Calculated properties

When BaZnAl₂ (R3̄m) is calculated with r²SCAN, the wavelength of the dip in reflectivity is 480 nm and the dip reflectivity R_dip is 46 %.